Computed values

Al5Lu2GdO12 (I4122, No. 98) was studied in PBEsol, at the ground state's structure, where its estimated depth of the Ce³⁺ 5d level below the conduction band edge equals 0.70 eV. YLuCaO4 (Pnma, No. 62) was studied in PBEsol, at the ground state's structure, where its estimated depth of the Ce³⁺ 5d level below the conduction band edge equals 0.47 eV. Lu2Si4CN6 (P21/c, No. 14) was studied in PBEsol, at the ground state's structure, where its estimated depth of the Ce³⁺ 5d level below the conduction band edge equals 0.72 eV. NaYPO4F (C2/m, No. 12) was studied in r2SCAN+U, at the ground state's structure, where its estimated depth of the Ce³⁺ 5d level below the conduction band edge equals 1.06 eV.